Calculated properties

At the LDA level, W3VS6Se2 (Imm2) shows an electronic DOS in a window of about ±0.4 eV centered on the Fermi energy of 0.313 states/eV per atom. According to LDA, NiCoZr2Sb2 (I-42d, tetragonal) has an electronic DOS in a window of about ±0.4 eV centered on the Fermi energy of 0.486 states/eV per atom. According to r2SCAN+rVV10, a Va(Se)^{×} center (site 1 of 4) in Nb4GeSe8 (P-1, triclinic) (26-atom host supercell) has an electronic DOS in a window of about ±0.4 eV centered on the Fermi energy of 0.360 states/eV per atom. According to PBEsol, ReNdGe (P4/nmm, tetragonal) (remark: doubtful) has an electronic DOS in a window of about ±0.4 eV centered on the Fermi energy of 2.588 states/eV per atom. According to HSE06, Au6Sn5 (C2/c) (on the lattice of Cu6Sn5) has an electronic DOS in a window of about ±0.4 eV centered on the Fermi energy of 0.247 states/eV per atom. At the r²SCAN level, Ga2Al4N3As3 (Cm) (+1.6% uniaxial strain along [100], other dimensions held) shows an electronic DOS in a window of about ±0.4 eV centered on the Fermi energy of 0.056 states/eV per atom. According to MS0, In2Co (Fddd, orthorhombic) (remark: doubtful: the average over energy may be far from the value at the Fermi level itself, and can even change the other way) has an electronic DOS in a window of about ±0.4 eV centered on the Fermi energy of 0.782 states/eV per atom. According to HSE12s, Li substituting for Cu in SrNiCuGa (R3m) (1 in 8) has an electronic DOS in a window of about ±0.4 eV centered on the Fermi energy of 0.469 states/eV per atom.